Computed values

Ni5(PO4)4 in P-1 by r2SCAN -> conventional cell volume (Z = 1) 262.5 Å³
monoclinic GeHf3O8 in #12 by PBE+D3(BJ) -> unit-cell volume 285.5 Å³, number of formula units Z 2
La3GaOS5 in Pnma by r2SCAN -> volume of the unit cell (40 atoms) 880.4 Å³
monoclinic Ga3Pt2Mg2 in #12 by r2SCAN -> unit cell volume 238.7 Å³, number of formula units Z 2
orthorhombic In2Ba4O7 in #63 by r2SCAN+rVV10 -> unit cell volume (52 atoms) 970.8 Å³, volume per atom 18.67 Å³
orthorhombic CuPt2Ta in #47 by HSE06 -> conventional cell volume (Z = 1) 59.43 Å³
tetragonal In2PdRhBa in #129 by r2SCAN -> cell volume (10 atoms) 241.9 Å³, volume per atom 24.19 Å³
orthorhombic Li2SiAs2 in #19 by r2SCAN -> cell volume V 384.2 Å³, number of atoms in the cell 20
CeY2In3 in P4/mmm by PET-OMat-S (machine-learned potential) -> volume of the unit cell 161.2 Å³, number of formula units Z 1
trigonal Mg2SrSb2 in #164 by PBEsol -> unit-cell volume (5 atoms) 148.5 Å³, volume per atom 29.70 Å³
cubic Sn3Ce in #221 by r2SCAN+D3 -> cell volume V (4 atoms) 103.1 Å³
ScNi2Si2 in I4/mmm by r2SCAN -> cell volume (10 atoms) 137.2 Å³
monoclinic LiNaAs2Se4 in #8 by PBEsol -> cell volume 358.7 Å³, number of atoms in the cell 16, volume per atom 22.42 Å³
orthorhombic RhFeLaSi2 in #22 by HSE06 -> unit-cell volume 335.6 Å³, number of formula units Z 4
monoclinic AlYO3 in #11 by MACE-MPA-0 (machine-learned potential) -> cell volume (10 atoms) 137.5 Å³
tetragonal VNbB in #139 by PBEsol -> volume of the unit cell 141.7 Å³, number of atoms in the cell 12, volume per atom 11.81 Å³